1. MnCoAl2 [I4/mmm]: r2SCAN Mn 3d PDOS at E$_F$ (states/eV/Mn atom) 0.71, Co 3d PDOS at E$_F$ (states/eV/Co atom) 0.55, Al 3p PDOS at E$_F$ (states/eV/Al atom) 0.12
2. cubic CrW$_3$ [Fm-3m]: r2SCAN W 5d PDOS at E$_F$ (states/eV/W atom) 0.22, Cr 3d PDOS at E$_F$ (states/eV/Cr atom) 0.48
3. orthorhombic Sn$_4$PtIrSr$_2$ [Amm2]: r2SCAN Sr 4d PDOS at E$_F$ (states/eV/Sr atom) 0.28, Ir 5d PDOS at E$_F$ (states/eV/Ir atom) 0.44, Pt 5d PDOS at E$_F$ (states/eV/Pt atom) 0.20, Sn 5s PDOS at E$_F$ (states/eV/Sn atom) 0.065, Sn 5p PDOS at E$_F$ (states/eV/Sn atom) 0.31
4. tetragonal ZrLaSb [I4/mmm]: r2SCAN+rVV10 La 5d PDOS at E$_F$ (states/eV/La atom) 0.77, La 4f PDOS at E$_F$ (states/eV/La atom) 0.063, Zr 4d PDOS at E$_F$ (states/eV/Zr atom) 1.06, Sb 5s PDOS at E$_F$ (states/eV/Sb atom) 0.007, Sb 5p PDOS at E$_F$ (states/eV/Sb atom) 0.067
5. orthorhombic Au$_5$AgCu$_6$ [Cmmm]: r2SCAN Cu 3d PDOS at E$_F$ (states/eV/Cu atom) 0.097, Ag 4d PDOS at E$_F$ (states/eV/Ag atom) 0.054, Au 5d PDOS at E$_F$ (states/eV/Au atom) 0.091
6. LuTi2Ga4 [I4/mmm]: r2SCAN Lu 5d PDOS at E$_F$ (states/eV/Lu atom) 0.43, Lu 4f PDOS at E$_F$ (states/eV/Lu atom) 0.003, Ti 3d PDOS at E$_F$ (states/eV/Ti atom) 1.05, Ga 4s PDOS at E$_F$ (states/eV/Ga atom) 0.016, Ga 4p PDOS at E$_F$ (states/eV/Ga atom) 0.18
7. MgZrPd2Zn2 [P-3m1]: r2SCAN Zr 4d PDOS at E$_F$ (states/eV/Zr atom) 1.76, Pd 4d PDOS at E$_F$ (states/eV/Pd atom) 0.25, Zn 3d PDOS at E$_F$ (states/eV/Zn atom) 0.011
8. K2BaZn3F12 [R-3m]: r2SCAN Ba 5d PDOS at E$_F$ (states/eV/Ba atom) 0.006, Zn 3d PDOS at E$_F$ (states/eV/Zn atom) 0.36, F 2p PDOS at E$_F$ (states/eV/F atom) 0.21